When LaCuOTe [P4/nmm] is calculated with r2SCAN, the energy of formation is -2.08 eV per atom.
We ran r2SCAN with HSE06 band edges on Sc_i in Sc2O2S [P63/mmc] (at the defect's most favorable μ limit) (remark: further charges may be stable) and found that its formation energy with Fermi level in mid gap is 3.63 eV.
We ran r2SCAN on Zr2RhGe2 [C2/m] and found that its resistivity times mean free path along worst axis is 28.4 ×10⁻¹⁶ Ω m².
We ran r2SCAN with HSE06 band edges on C on N's site in InAlN2 [Pna21] (site 4a at 0.1 0.15 0.41) and found that its transition level above valence band (+3/+1) is 0.41 eV, its transition level below conduction band (+3/+1) is 2.37 eV, its transition level above valence band (+1/0) is 0.83 eV, its transition level below conduction band (+1/0) is 1.94 eV, its transition level above valence band (0/-1) is 1.47 eV and its transition level below conduction band (0/-1) is 1.31 eV.
When TiAgCu4 [F-43m] (shear strain of +3% between the [001] and [110] directions) is calculated with EAM (force field), the lowest optical phonon at the zone centre (negative if imaginary) is 52.15 cm⁻¹.
When Mg3VCl8 [R-3m] is calculated with r2SCAN+U+rVV10, the mean electron mass is 2.50 electron masses.
We ran r2SCAN on In6P3AsSb2 [P3m1] and found that its lowest optical phonon at the zone centre (negative if imaginary) is 26.19 cm⁻¹.
When Sr2SnSi2 [Cmmm] is calculated with r2SCAN, the volume is 27.1 Å³ per atom.